Calculated properties

r2SCAN+rVV10 run on GaAsSe3 [P3m1] finished: magnetic moment = 0.00 μB per formula unit
r2SCAN meta-GGA run on Ba2IrPtSi2 [Cmc21] finished: magnetic moment = 0.00 μB/formula unit
r2SCAN meta-GGA run on Ga13Sc4 [Cmmm] finished: net magnetic moment = 0.00 μB/formula unit
rSCAN run on NbO6RuSr2 [I4/m] finished: net magnetic moment = 1.0 μB per formula unit